Computed values

HfN (hafnium(III) nitride) (P6_3/mmc); r²SCAN; cell volume V: 46.04 Å³; number of formula units Z: 2; volume per atom: 11.51 Å³
CrB-type YGe (Cmcm); PBEsol; cell volume V: 176.2 Å³; number of atoms in the cell: 8
Cd1 Hg2 Mg1 S1 Se3 (Pm); PET-OMat-S (machine-learned potential); cell volume V: 228.4 Å³; number of atoms in the cell: 8; volume per atom: 28.55 Å³
Br6 Ca2 Mg1 (C2/m); r2SCAN+rVV10; cell volume V (Z = 2): 547.0 Å³